DFT results

intermetallic Ag2Ga (space group Cmc21, No. 36)
functional: r2SCAN
shortest Ag–Ga bond length: 2.67 Å

LiOsF6 (lithium osmium fluoride) (space group R-3, No. 148)
functional: r2SCAN
root-mean-square displacement of lithium along the c axis at 298 K: 0.137 Å
square root of the mean-square displacement (MSD) of Li along an axis normal to c at 298 K: 0.145 Å
root-mean-square displacement of osmium along the c axis at 298 K: 0.098 Å
square root of the mean-square displacement (MSD) of Os along an axis normal to c at 298 K: 0.109 Å
root-mean-square displacement of fluorine along the c axis at 298 K: 0.136 Å
square root of the mean-square displacement (MSD) of F along an axis normal to c at 298 K: 0.141 Å

xenotime terbium orthophosphate
functional: r2SCAN
shortest P–O bond length: 1.54 Å
shortest Tb–O bond length: 2.32 Å

TaW (space group Fd-3m), neutral Ta vacancy, Ta-rich
functional: r2SCAN
E_form: 3.38 eV

intermetallic Sc2Ag2In (space group P4/mbm, No. 127)
functional: r2SCAN
computed band gap Eg: 0.00 eV

Ga5Al3N7Sb (space group P3m1)
functional: r2SCAN
mean atomic volume: 13.1 Å3/atom

ZrIn2Sb (zirconium indium antimonide) (space group P4mm, No. 99)
functional: r2SCAN
occupation n_5s per Sb atom: 1.5
Sb 5s-band center vs. EF (occupied states): -9.52 eV
occupation n_5p per Sb atom: 3.4
Sb 5p-band center vs. EF (occupied states): -3.29 eV

As2P (space group C2/m, No. 12)
functional: r²SCAN+SOC
remark: The undoped crystal's own electrons and holes change the coefficient by 10 μV/K or more up to 10¹⁸ per cm³ at 900 K, and the second set's often at heavier doping and lower temperature too. Those values hang on the gap, and on giving electrons and holes the same relaxation time. r2SCAN usually makes a gap too narrow. HSE06 gives these bands a gap of 1.47 eV
intrinsic Seebeck coefficient along the direction of highest electrical conductivity at 600 K: 135 uV/K
intrinsic Seebeck coefficient along the direction of highest electrical conductivity at 900 K: 42 uV/K
undoped Seebeck coefficient along the second-best conducting direction at 600 K: -647 uV/K
undoped Seebeck coefficient along the second-best conducting direction at 900 K: -443 uV/K
intrinsic thermopower along the third most conductive direction at 600 K: -628 uV/K
intrinsic thermopower along the third most conductive direction at 900 K: -449 uV/K

MgTi2In2 (space group P4/mbm)
functional: r2SCAN
ρ_calc: 5.58 g/cm^3

V(PO4)F (space group C2/c)
functional: r²SCAN+U
remark: without LO-TO splitting
highest phonon wavenumber at q = 0 (without LO–TO splitting): 1152 cm^-1

Cd4SeTe3 (space group R3m, No. 160), point defect Li_Cd, at (0, 0, 0), Wyckoff 3a
functional: DD-RSH-CAM
trap level Et − Ev (1-/0): 0.07 eV
trap depth Ec − Et (1-/0): 1.51 eV

intermetallic BaZn2Sn2 (space group P4/nmm, No. 129), (112) facet
functional: r2SCAN
surface energy: 0.59 J m⁻²

LiBeAs (space group P4/nmm)
functional: r2SCAN
r2SCAN-BTE phonon thermal conductivity at 300 K, maximised over all directions: 9.98 W/(m·K)
lattice thermal conductivity enhancement on isotopic purification at 300 K (r2SCAN): 0.3 %

MgHgSn2P4 (magnesium mercury tin phosphide) (space group I-4, No. 82)
functional: DD-RSH-CAM with spin-orbit coupling
computed difference between the lowest direct and fundamental band gaps (E_dir − Eg) in DD-RSH-CAM: 0.00 eV

hexagonal GeMn3 (space group P63/mmc, No. 194), -2.25% [0001] uniaxial strain, lateral dimensions fixed
functional: r2SCAN
min. optical phonon freq. at Γ (imag. as negative): 113.3 cm^-1

CuZnInO3 (copper zinc indium oxide) (space group P3m1, No. 156)
functional: r²SCAN+D3(BJ)
mean density of states in a window of roughly ±0.2 eV centred on EF: 0.814 states/eV per atom